DFT results

We ran r2SCAN+rVV10 on In2Ba2Se5 (Pbca, No. 61) and found that its unit cell volume is 2212 Å³ and its number of formula units Z is 8.

When Ti6TeSe5 (Cmm2, No. 35) is calculated with r2SCAN+D3(BJ), the unit cell volume is 454.4 Å³ and the number of formula units Z is 2.

We ran LDA on Sn4Te2S3Se3 (P3m1, No. 156) and found that its unit cell volume is 301.0 Å³ and its number of atoms in the cell is 12.

When Ir2Ti (I41/amd, No. 141) is calculated with r2SCAN, the unit cell volume (Z = 8) is 348.5 Å³.

When V2ScO6 (C2/m, No. 12) is calculated with r2SCAN, the unit cell volume (18 atoms) is 240.7 Å³.

We ran r2SCAN on Rh3Mn2Ge (Cmmm, No. 65) and found that its unit cell volume (Z = 4) is 333.8 Å³.

When GaSb is calculated with optB86b-vdW, the unit cell volume is 234.2 Å³ and the number of atoms in the cell is 8.

We ran r2SCAN on GaCa2N (P21/m, No. 11) and found that its unit cell volume is 176.2 Å³ and its number of atoms in the cell is 8.

We ran AM05 on BiYRb2Te4 (P2/m, No. 10) and found that its unit cell volume is 302.0 Å³, its number of formula units Z is 1 and its volume per atom is 37.75 Å³.

We ran MACE-MPA-0 (machine-learned potential) on V2ZnTe4 (C2/m, No. 12) and found that its unit cell volume (14 atoms) is 344.8 Å³ and its volume per atom is 24.63 Å³.

We ran r2SCAN on SnPdZr (Pnma, No. 62) and found that its unit cell volume is 237.7 Å³, its number of formula units Z is 4 and its volume per atom is 19.81 Å³.

When PbLa3N (Pm-3m, No. 221) is calculated with r2SCAN+rVV10, the unit cell volume is 133.2 Å³ and the number of atoms in the cell is 5.

When AlMg2BiO6 (R3, No. 146) is calculated with r2SCAN, the unit cell volume (hexagonal axes, Z = 3) is 318.9 Å³.

We ran LDA on η2-CuAl and found that its unit cell volume is 265.3 Å³, its number of atoms in the cell is 20 and its volume per atom is 13.26 Å³.

We ran r2SCAN+rVV10 on Li24(PO3)(PO4)7 (Cm) and found that its unit cell volume is 1206 Å³ and its number of atoms in the cell is 126.

When Ag4Ba3 (C2/m, No. 12) is calculated with r2SCAN+rVV10, the unit cell volume is 913.4 Å³ and the number of formula units Z is 4.

When B2NSb (P-4m2, No. 115) is calculated with WC, the unit cell volume (4 atoms) is 47.28 Å³.

When Pd4ZrCaP4 (C2/m, No. 12) is calculated with SevenNet-0 (machine-learned potential) (remark: doubtful: it relaxed to a cell whose proportions differ from the given one's by over 8%), the unit cell volume is 331.8 Å³ and the number of atoms in the cell is 20.

We ran r2SCAN on Al3Ga4N4As3 (Imm2, No. 44) and found that its unit cell volume (Z = 2) is 421.0 Å³.

We ran PBE on ZrIrSn (P-62c) and found that its unit cell volume (18 atoms) is 350.3 Å³.

We ran PBE+D3(BJ) on ScSbSe2Te (R3m, No. 160) and found that its unit cell volume (hexagonal axes) is 393.4 Å³ and its number of formula units Z is 3.

We ran PET-OMat-S (machine-learned potential) on Mo3W2Nb (Cmm2, No. 35) and found that its unit cell volume (12 atoms) is 195.5 Å³.

When ZnGeN2 (Ima2, No. 46) is calculated with revPBE, the unit cell volume (Z = 4) is 228.7 Å³.

We ran BEEF-vdW on Ga2SrS4 (Fddd, No. 70) and found that its unit cell volume (224 atoms) is 5517 Å³.